DFT results

r2SCAN+U gives CrB2O4 (C2/c, no. 15) a ⟨V_Bader⟩(Cr) of 10.1 Å³, a ⟨V_Bader⟩(B) of 1.2 Å³ and a ⟨V_Bader⟩(O) of 11.5 Å³.
r2SCAN+rVV10 predicts that SnGe2Se3 (P2_1/m, no. 11) has a ⟨V_Bader⟩(Sn) of 23.4 Å³, a ⟨V_Bader⟩(Ge) of 19.7 Å³ and a ⟨V_Bader⟩(Se) of 28.0 Å³.
r2SCAN+U predicts that RbFeMo2O8 (P-3, no. 147) has a ⟨V_Bader⟩(Rb) of 25.6 Å³, a ⟨V_Bader⟩(Fe) of 7.4 Å³, a ⟨V_Bader⟩(Mo) of 11.5 Å³ and a ⟨V_Bader⟩(O) of 17.9 Å³.
r2SCAN gives InSn3 (P21/m) a ⟨V_Bader⟩(In) of 27.4 Å³ and a ⟨V_Bader⟩(Sn) of 28.9 Å³.
r2SCAN gives Ni3Ir (I4/mmm) a ⟨V_Bader⟩(Ni) of 10.1 Å³ and a ⟨V_Bader⟩(Ir) of 16.2 Å³.
r2SCAN+U gives ZnCrO3 (C2/c) a ⟨V_Bader⟩(Zn) of 10.1 Å³, a ⟨V_Bader⟩(Cr) of 6.9 Å³ and a ⟨V_Bader⟩(O) of 11.9 Å³.
r2SCAN gives Sc6As3Se2S (C2/m, no. 12) a ⟨V_Bader⟩(Sc) of 11.2 Å³, a ⟨V_Bader⟩(As) of 29.4 Å³, a ⟨V_Bader⟩(Se) of 29.2 Å³ and a ⟨V_Bader⟩(S) of 26.9 Å³.
r2SCAN gives BaLaScO4 (I4mm, no. 107) a ⟨V_Bader⟩(Ba) of 22.7 Å³, a ⟨V_Bader⟩(La) of 19.5 Å³, a ⟨V_Bader⟩(Sc) of 8.0 Å³ and a ⟨V_Bader⟩(O) of 14.3 Å³.